Formula & Space group & Functional & Result \\
\hline
Tl$_{4}$SnS$_{3}$ & P4/ncc & r²SCAN+rVV10 & electron mass (in the ab plane) 0.27 m_e; electron mass (along c) 0.17 m_e \\
AgTiVO5 & C2/c & r²SCAN & electron mass (at 11° from [101]) 0.67 m_e; electron mass (along b) 1.3 m_e; electron mass (at 8° from [10−1]) 1.9 m_e \\
matlockite-type YOCl & - & r²SCAN & electron mass (in the ab plane) 0.49 m_e; electron mass (along c) 0.75 m_e \\
La$_{2}$CdPdO$_{6}$ & P2$_{1}$/c & r²SCAN & electron mass (along b) 1.5 m_e; electron mass (at 11° from the normal to the ab plane) 1.6 m_e; electron mass (at 11° from a) 2.1 m_e \\
FrK$_{2}$Yb(PO$_{4}$)$_{2}$ & P$\bar{3}$m1 & r²SCAN & electron mass (in the ab plane) 19 m_e \\
C$_{12}$H$_{8}$Cl$_{2}$MnN$_{4}$ & P2$_{1}$/c & r²SCAN+rVV10 & electron mass (along a) 2.4 m_e; electron mass (along b) 6.0 m_e; electron mass (along c) 33 m_e \\
SmTb$_{2}$YN$_{4}$ & P2/m & r²SCAN & electron mass (along b) 0.17 m_e; electron mass (across that direction) 0.18 m_e \\
MoBr2Cl & Pmmn & r²SCAN+U+rVV10 & electron mass (along a) 0.93 m_e; electron mass (along c) 1.4 m_e \\
Bi$_{3}$TiNbO$_{9}$ & I4mm & r²SCAN & electron mass (in the ab plane) 0.31 m_e \\
SrMo(PO$_{4}$)$_{2}$ & P$\bar{1}$ & r²SCAN+U & electron mass (at 7° from [110]) 34 m_e \\
NaH$_{2}$PO$_{4}$ & P2$_{1}$/c & r²SCAN & electron mass (at 20° from the normal to the bc plane) 0.51 m_e; electron mass (along b) 0.53 m_e; electron mass (at 20° from c) 0.54 m_e \\
GaH2P3O10 & P21/c & r²SCAN & electron mass (along b) 0.53 m_e; electron mass (at 6° from a) 0.54 m_e; electron mass (at 6° from the normal to the ab plane) 0.58 m_e \\
Cs$_{2}$TeBr$_{2}$F$_{4}$ & I4/mmm & r²SCAN+rVV10 & electron mass (along c) 0.26 m_e \\
C$_{32}$H$_{32}$N$_{2}$O$_{4}$Zn & C2 & r²SCAN+rVV10 & electron mass (along c) 2.3 m_e; electron mass (along b) 39 m_e; electron mass (normal to the bc plane) 40 m_e \\
Li$_{4}$ErY$_{3}$Se$_{8}$ & R$\bar{3}$m & r²SCAN & electron mass (in the ab plane) 0.47 m_e; electron mass (along c) 0.60 m_e \\
RaGdFe$_{2}$O$_{5}$ & P4/mmm & r²SCAN+U & electron mass (in the ab plane) 7.6 m_e; electron mass (along c) 7.1 m_e \\